DFT results

Calculations on Cu3NbTe2S2 (Cmm2) (at 600 K) with r2SCAN yield a frequency below which phonons contribute 50% of κL in 100 nm grains of 43 1/cm and a frequency below which phonons contribute 90% of κL in 100 nm grains of 68 1/cm.